Calculated properties

| Compound | Space group | Theory | Result |
|---|---|---|---|
| RuRh5Al6 intermetallic | Immm | r2SCAN | energy above hull 0.0 meV/atom; cohesive energy 5.72 eV/atom; states at Fermi level 0.15 per eV per atom; unenhanced Sommerfeld coefficient 4.1 mJ/(mol K²); density 8.17 g/cm³ |
| La4CoCu intermetallic | P21/m | r2SCAN | energy above hull 63 meV/atom; cohesive energy 4.08 eV/atom; states at Fermi level 1.01 per eV per atom; unenhanced Sommerfeld coefficient 14.34 mJ/(mol K²); density 6.55 g/cm³ |
| strontium lanthanum selenide Sr2LaSe3 | C2/m | r2SCAN+rVV10 | energy above hull 46 meV/atom; cohesive energy 5.01 eV/atom; states at Fermi level 0.35 per eV per atom; unenhanced Sommerfeld coefficient 4.98 mJ/(mol K²); density 5.20 g/cm³ |
| lanthanum gallium germanide La3Ga4Ge4 | P2/m | r2SCAN | energy above hull 11 meV/atom; cohesive energy 4.21 eV/atom; states at Fermi level 0.14 per eV per atom; unenhanced Sommerfeld coefficient 3.7 mJ/(mol K²); density 6.34 g/cm³ |
| Dy11Ni4In9 | Cmmm | r2SCAN | energy above hull 0.0 meV/atom; states at Fermi level 0.50 per eV per atom; unenhanced Sommerfeld coefficient 28.1 mJ/(mol K²); density 9.07 g/cm³ |
| Se2TeZr2 | C2/c | r2SCAN | energy above hull 86 meV/atom; cohesive energy 5.08 eV/atom; states at Fermi level 0.57 per eV per atom; unenhanced Sommerfeld coefficient 6.70 mJ/(mol K²); density 6.26 g/cm³; formation energy with spin-orbit coupling -1.336 eV/atom |
| Ti3Bi intermetallic | Cmcm | r2SCAN | energy above hull 37 meV/atom; cohesive energy 4.24 eV/atom; states at Fermi level 0.89 per eV per atom; unenhanced Sommerfeld coefficient 8.40 mJ/(mol K²); formation energy with spin-orbit coupling -0.119 eV/atom |
| thorium osmium silicide Th2OsSi3 | Fmmm | r2SCAN | energy above hull 0.0 meV/atom; cohesive energy 6.47 eV/atom; states at Fermi level 0.52 per eV per atom; unenhanced Sommerfeld coefficient 7.38 mJ/(mol K²); density 9.86 g/cm³; formation energy with spin-orbit coupling -0.807 eV/atom |